First-principles data

## tetragonal indium scandium aluminum antimonide InScAl₂Sb₄ in I-4
PET-OMat-S (machine-learned potential) results
unit cell volume (Z = 2): 533.2 Å³

## tetragonal NO₅V in P4/nmm
HSE06+D3 results
volume of the conventional unit cell: 147.2 Å³
number of atoms in the cell: 14

## trigonal cobalt silver aluminum arsenide Co₂Ag₂AlAs in P3m1
PET-OMat-S (machine-learned potential) results
unit cell volume: 91.75 Å³
number of formula units Z: 1
volume per atom: 15.29 Å³

## rhombohedral Cd₂LiSbTe in R3m
DFT (r2SCAN) results
unit-cell volume (hexagonal axes): 463.1 Å³
number of atoms in the cell: 15

## orthorhombic LiO₄SiTm in Pnma
DFT (r2SCAN) results
conventional cell volume (Z = 4): 324.5 Å³
volume per atom: 11.59 Å³

## Zr2Pd3 in I4/mmm
DFT (r2SCAN) results
volume of the unit cell (Z = 2): 178.1 Å³
volume per atom: 17.81 Å³

## triclinic Br₂CaH₂ in P-1
DFT (r2SCAN) results
conventional cell volume (10 atoms): 219.0 Å³

## tetragonal praseodymium manganese germanide PrMnGe in P4/nmm
DFT (PBEsol) results
volume of the conventional unit cell (6 atoms): 113.1 Å³
volume per atom: 18.85 Å³

## rhombohedral cadmium germanium nitride (CdGeN₂) in R3m
DFT (PBEsol) results
volume of the unit cell (hexagonal axes): 161.7 Å³
number of atoms in the cell: 12

## monoclinic copper cobalt iron oxide CuCo₂FeO₅ in P2₁/m
r²SCAN+U results
unit cell volume: 350.6 Å³
number of atoms in the cell: 36
volume per atom: 9.740 Å³

## monoclinic Hf₃N₈Si₃ in Pm
PET-MAD-S 1.6 (machine-learned potential) results
unit cell volume: 187.3 Å³
number of formula units Z: 1

## monoclinic intermetallic Nb₄W₃Mo₄ in C2/m
PET-OMAD-S (machine-learned potential) results
cell volume: 355.0 Å³
number of formula units Z: 2

## Mo3Te2Se4 in Cm
r²SCAN+D3(BJ) results
unit cell volume (18 atoms): 398.8 Å³
volume per atom: 22.15 Å³

## rhombohedral intermetallic Mn₂Pd₃CuIn₂ in R3m
DFT (r2SCAN) results
unit cell volume (hexagonal axes, Z = 3): 381.8 Å³
volume per atom: 15.91 Å³

## ScLaBiFeO6 in R3
r²SCAN+rVV10 results
remark: not the ground state
conventional cell volume (hexagonal axes): 382.7 Å³
number of formula units Z: 3

## orthorhombic tungsten platinum silicide WPtSi in Cmcm
DFT (LDA) results
volume of the unit cell: 173.8 Å³
number of formula units Z: 4
volume per atom: 14.48 Å³

## La3Ni2O6 in I4/mmm
BEEF-vdW results
volume of the unit cell (22 atoms): 312.0 Å³
volume per atom: 14.18 Å³

## antiperovskite InNSc₃ in Pm-3m
DFT (r2SCAN) results
cell volume (5 atoms): 88.39 Å³

## K2ThMo3O12 in C2/c
DFT (r2SCAN) results
cell volume V: 1112 Å³
number of formula units Z: 4

## orthorhombic barium tantalum nitride BaTaN₃ in Cmcm
BEEF-vdW results
volume of the conventional unit cell (20 atoms): 365.5 Å³

## rhombohedral Al₂B₂P₃Sb in R3m
PET-OMat-S (machine-learned potential) results
unit cell volume (hexagonal axes): 431.3 Å³
number of formula units Z: 3

## hcp titanium
DFT (PBE) results
unit-cell volume (2 atoms): 34.60 Å³

## monoclinic WO2 in P21/c
r²SCAN+U results
unit cell volume (Z = 4): 137.0 Å³
volume per atom: 11.42 Å³

## hexagonal AgPoRb in P6₃/mmc
r²SCAN+rVV10 results
volume of the unit cell: 213.7 Å³
number of atoms in the cell: 6